DFT results

1. LiMoO2 (R-3m, #166): harmonic phonons (r²SCAN+U, with PBEsol+U's Born charges) most imaginary phonon (negative, or 0 if there is none) by r2SCAN+U 0 cm⁻¹, top of the phonon spectrum by r2SCAN+U 641 cm⁻¹, mean phonon frequency by r2SCAN+U 341 cm⁻¹, ratio of the lowest phonon gap's upper edge to its lower (1 if there is no gap) by r2SCAN+U 1.06, zero-point energy by r2SCAN+U 63.4 meV per atom, vibrational entropy at 298 K by r2SCAN+U 75.6 J/(mol K)